Calculated properties

Within r2SCAN, SiGe2S6 (Fdd2) is found to have a minimum optical phonon frequency ω_min at the Γ point (imaginary modes negative) of 37.06 1/cm, a one-third of the trace of the high-frequency dielectric tensor of 4.153 and a directionally averaged long-wavelength refractive index of 2.038. Within PBEsol, AgAuNa₂ (#119) is found to have a cell volume per atom of 20 Å³ per atom. Ca₃Ni₂P₃ (#63) was studied in r2SCAN, where its plasma energy equals 3.57 eV, its rms band velocity at the Fermi level equals 4.43 ×10⁵ m/s, its interconnect figure of merit ρλ equals 17.8 ×10⁻¹⁶ Ω m², its minimum unscreened plasma frequency equals 2.19 eV, its maximum plasma frequency equals 4.92 eV and its ρ × λ (best axis) equals 9.76 ×10⁻¹⁶ Ω m². BaP₁₀ (#36) was studied in r2SCAN, where its stiffness coefficient c44 equals 15.5 GPa, its stiffness coefficient c55 equals 22.5 GPa and its stiffness coefficient c66 equals 9.5 GPa. Within r2SCAN, AlCu₂Pt₈ (#12) is found to have a mean atoms-in-molecules (AIM) basin volume for Pt of 16.8 Å³, a mean atoms-in-molecules (AIM) basin volume for Cu of 10.3 Å³ and a mean atoms-in-molecules (AIM) basin volume for Al of 4.8 Å³. CsHgKS₂ (#67) was studied in r²SCAN+rVV10 shifted to the HSE06 gap, where its a-axis refractive index at 589 nm equals 1.96, its refractive index along the b axis at 589 nm equals 2.24 and its refractive index for 589 nm light polarised parallel to the c-axis equals 2.11. Within r²SCAN+rVV10, InSb3Te6 (P21/m) is found to have an electron occupation of the 5s subshell per indium atom of 1.2, an indium 5s band centre (filled states only, valence band top at zero) of -5.80 eV, an electron occupation of the 5p subshell per indium atom of 1.7, an electron occupation of the 5s subshell per antimony atom of 1.9, an antimony 5s band centre (filled states only, valence band top at zero) of -9.02 eV and an electron occupation of the 5p subshell per antimony atom of 2.8. Within r2SCAN, BaZr(BO3)2 (R-3c) is found to have a total magnetic moment per atom of 0.0 μB/atom. Within r2SCAN, NbO₃Sr (#62) is found to have a total magnetic moment per atom of 0.0 μB/atom. CuIrMo₃Ti₃ (#146) was studied in PBEsol, where its electron-phonon resistivity at 300 K equals 88 micro-ohm cm. Within r2SCAN, a (001)-oriented surface of B₅NbSc₂ (#51) is found to have a surface energy per unit area of 3.3 J/m^2. Fr₂S₂SeV (#12) was studied in r²SCAN+rVV10, where its m_e* equals 6.00 m_0. A (001)-oriented slab of Ba₂CoN₂ (thickness ≈ 13 Å, indices referred to the ordered cell, C substituted for the outermost N) was studied in PBEsol, where its calculated direct band gap equals 0.309 eV. Within r2SCAN, AgF₆Tl₂ (#136) is found to have a partial DOS of Tl 6s states at E_F per eV and Tl atom of 0.33, a partial DOS of Tl 6p states at E_F per eV and Tl atom of 0.040, a partial DOS of Ag 4d states at E_F per eV and Ag atom of 0.059 and a partial DOS of F 2p states at E_F per eV and F atom of 0.068. Within r2SCAN, HfMo₂ (#194) is found to have a reflectivity for light of wavelength 450 nm of 61 %, a reflectivity for light of wavelength 550 nm of 64 %, a reflectivity for light of wavelength 633 nm of 66 % and a reflectivity for light of wavelength 650 nm of 66 %. Within HSE06, amorphous Si69La25Sr6 oxynitride with 34% N (remark: a learned potential made the glass) is found to have a calculated E_g including tail states of 4.361 eV. Within SOGGA, a (001)-oriented surface of Al₂CoY (#63) (10.5 Å slab) (remark: doubtful: it includes the strain energy of another functional's geometry) is found to have a surface energy per unit area of 1.8 J/m^2. Mn₅NiO₁₂ (#12) was studied in r²SCAN+U+rVV10 and HSE06, where its wavenumber ν̃ of the most intense IR line equals 479 1/cm, its IR intensity of the most intense mode equals 5162 km/mol, its summed IR intensity ΣI_IR equals 17933 km/mol and its max. polar LO freq. equals 717 1/cm. Al₇AsInN₅P₂ (#6) (under uniaxial strain of +2% in the [010] direction) was studied in evGW@r²SCAN, where its calculated direct band gap equals 1.127 eV. Within HSE06, the Zn_In-Ti_In complex in c-In₂O₃ is found to have a complex binding energy (Ti_In⁺ + Zn_In⁰ -> (Ti_In-Zn_In)⁺, positive = bound) of 0.27 eV and a complex binding energy (Ti_In⁺ + Zn_In⁻ -> (Ti_In-Zn_In)⁰, positive = bound) of 0.50 eV. Within r2SCAN, chalcopyrite As₂BeGe is found to have a dE_g/dT at 300 K of -0.27 meV/K, a band gap ZPR of -53 meV, a band gap renormalization at 300 K of -108 meV, a band gap shift ΔE_g at 300 K relative to 0 K of -55 meV and an average high-frequency dielectric constant ε_∞ of 11.10. ordered LiHf₀.₅Ti₀.₅IrGe (#115) was studied in r²SCAN shifted to the HSE06 gap, where its refractive index perpendicular to the c axis at 589 nm equals 4.63 and its refractive index for 589 nm light polarised parallel to the c-axis equals 4.58. CaCu5-type LaNi₅ (#191) was studied in HSE06+D3, where its formation energy per atom equals -0.3 eV per atom. When it is measured, the formation enthalpy is -161.4 kJ/mol (298 K, Al solution calorimetry). F_O in N₂O₃Ti₃ (#63) (8f (0, 0.04, 0.12), at equilibrium with the competing phases the host would decompose into) was studied in r²SCAN with HSE06 band edges (remark: further charges may be stable), where its formation energy with the Fermi level at midgap equals -0.49 eV. Ca₃Ni₂Sn₃ (#63) was studied in r2SCAN, where its Im ε_inter at ħω = 0.5 eV equals 41, its Im ε_inter at ħω = 0.75 eV equals 30, its Im ε_inter at ħω = 1 eV equals 20, its Im ε_inter at ħω = 1.25 eV equals 16, its Im ε_inter at ħω = 1.5 eV equals 16 and its Im ε_inter at ħω = 2 eV equals 15. Within r2SCAN, SnYZr (#129) is found to have an EFG tensor eigenvalue V_zz for Y of -4.21 ×10²¹ V/m², a (V_xx − V_yy)/V_zz at the Y site of 0.00, an EFG tensor eigenvalue V_zz for Zr of -0.29 ×10²¹ V/m², a (V_xx − V_yy)/V_zz at the Zr site of 0.00, an absolute value of the nuclear quadrupole coupling constant of zirconium of 1.23 MHz and a highest Zr NQR frequency of 0.369 MHz. Conduction electrons in Ba₂S₄Sn (#14) was studied in HSE06 + SOC, where its maximum PF/τ at 300 K equals 2.7 ×10¹⁰ W/(m K² s), its maximum PF/τ at 600 K equals 6.9 ×10¹⁰ W/(m K² s) and its maximum PF/τ at 900 K equals 11 ×10¹⁰ W/(m K² s). Within LDA, IrSiSr (#129) (remark: doubtful: it includes the strain energy of another functional's geometry) is found to have a formation energy per atom of -0.8 eV per atom. Within r2SCAN, CuGa₃Hf₂ (#166) is found to have a mean ε2 over 800–2500 nm (interband only, no Drude term) of 35. AcBa₂MoO₆ (#14) was studied in r²SCAN+U, where its effective mass of holes in the b direction equals 3.1 m_0, its hole effective mass perpendicular to the ab plane equals 3.3 m_0 and its effective mass of holes in the a direction equals 19 m_0. Within r²SCAN+U+rVV10, Br₆CrRh (#5) (at a temperature of 600 K) is found to have a median velocity of phonons carrying heat along the worst-conducting direction of 1.1 km s⁻¹ and a τ_median of heat carriers along the axis of smallest κ of 13 ps. AlAs₂In₂N (#156) was studied in SevenNet-l3i5 (machine-learned potential) (remark: without LO-TO splitting), where its maximum zone-center phonon frequency (no LO-TO splitting) equals 616 1/cm.